Compound & Symmetry & Method & TDDFT reflectance at 58.4 nm [%] & TDDFT reflectance at 30.4 nm [%] & TDDFT absorption depth at 58.4 nm [nm] & TDDFT absorption depth at 30.4 nm [nm] \\
\hline
LiBe2BS4 & I-4 & DFT-r2SCAN & 17.6 & 0.34 & 13.0 & 231.2 \\